Simulation summary

When a Cl_Te center (3-fold site) in In3Te4 (space group #166) (site fraction 1/16) is calculated with r2SCAN+D3(BJ), the cell parameter a is 4.276 Å, the unit-cell edge length c is 40.70 Å, the mean dopant–neighbour distance over the 3 closest atoms is 2.817 Å and the lattice volume change on a per-atom basis is -0.761 %.

When rock-salt terbium nitride is calculated with rVV10, the cell parameter a is 4.977 Å. Experiment gives it a = 4.934 Å (NaCl type).

When rock-salt YbSe (space group Fm-3m) is calculated with LDA, the cell parameter a is 5.650 Å. In experiments on YbSe (Fm-3m), a = 5.934 Å.

We ran PBEsol on CaPdAu4 (space group #38) and found that its cell parameter a is 4.542 Å, its b-axis lattice constant is 5.459 Å, its unit-cell edge length c is 9.481 Å, its ρ is 13.20 g/cm3, its mean nearest-neighbor separation is 2.804 Å and its average nearest-neighbor distance around Ca (CN = 18) is 3.421 Å.

When a Ga_Ge center in SnGe4SiN8 (space group #216) (doped with 25% gallium) is calculated with r2SCAN, the cell parameter a is 8.323 Å, the mean dopant–neighbour distance over the 6 closest atoms is 2.047 Å and the lattice volume change on a per-atom basis is 0.981 %.

We ran r2SCAN on ordered In0.8Al0.2P (space group #44) and found that its cell parameter a is 4.112 Å, its b-axis lattice constant is 20.58 Å, its unit-cell edge length c is 5.814 Å, its ρ is 4.329 g/cm3, its mean nearest-neighbor separation is 2.480 Å and its average nearest-neighbor distance around P (CN = 4) is 2.520 Å.

We ran r2SCAN on BaAl2S2Se2 (space group #66) and found that its cell parameter a is 6.086 Å, its b-axis lattice constant is 11.28 Å, its unit-cell edge length c is 11.26 Å, its ρ is 3.551 g/cm3 and its mean nearest-neighbor separation is 2.451 Å.

We ran B3LYP on AlB2-type chromium diboride and found that its cell parameter a is 2.989 Å and its unit-cell edge length c is 3.146 Å. As measured, it has a = 2.969, c = 3.066 Å (θ, AlB2 type).

We ran r2SCAN on Pt3Ni7 (space group #25) and found that its cell parameter a is 2.636 Å, its b-axis lattice constant is 3.492 Å, its unit-cell edge length c is 13.23 Å, its ρ is 13.58 g/cm3, its mean nearest-neighbor separation is 2.475 Å and its closest atom–atom distance is 2.390 Å.

We ran r2SCAN on LaYMo2N6 (space group #38) and found that its cell parameter a is 6.162 Å, its b-axis lattice constant is 3.485 Å, its unit-cell edge length c is 13.40 Å, its ρ is 5.814 g/cm3, its mean nearest-neighbor separation is 1.962 Å and its shortest Y–neighbor distance in the first coordination shell is 2.424 Å.

When a Rh_Cu center (site 1 of 2) in famatinite-type Cu3AsSe4 (site fraction 1/12) is calculated with r2SCAN, the cell parameter a is 5.618 Å, the unit-cell edge length c is 10.97 Å, the mean dopant–neighbour distance over the 4 closest atoms is 2.357 Å and the lattice volume change on a per-atom basis is 1.007 %.

When PbGe2Si5 (space group Pmm2) (at 8 GPa) is calculated with r2SCAN, the cell parameter a is 3.885 Å, the b-axis lattice constant is 3.883 Å, the unit-cell edge length c is 11.09 Å, the ρ is 4.894 g/cm3, the mean nearest-neighbor separation is 2.358 Å and the shortest Ge–neighbor distance in the first coordination shell is 2.342 Å.